Crystal & Symmetry & Functional & Result \\
\hline
Hg9Be2MgS6Te6 & #8 & hybrid DFT (HSE06) & unit cell volume 1345 Å³; number of atoms in the cell 48; volume per atom 28.02 Å³ \\
TlPt2S3 & #164 & DFT-PBE & unit cell volume (12 atoms) 280.5 Å³ \\
AlSm2Ge2 & #71 & DFT (r2SCAN) & unit cell volume (10 atoms) 224.2 Å³; volume per atom 22.42 Å³ \\
Sc3TeS & #11 & DFT (r2SCAN) & unit cell volume 212.0 Å³; number of formula units Z 2; volume per atom 21.20 Å³ \\
thortveitite-type Cd2As2O7 & - & DFT-PBEsol & unit cell volume (22 atoms) 301.9 Å³ \\
CuCdCa4O6 & #12 & DFT-PBEsol & unit cell volume (Z = 2) 314.2 Å³ \\
NbPd2Al & P4/mmm & DFT-PBEsol & unit cell volume (Z = 1) 59.38 Å³ \\
Ru2NpGe2 & #139 & DFT-PBEsol & unit cell volume (10 atoms) 171.9 Å³ \\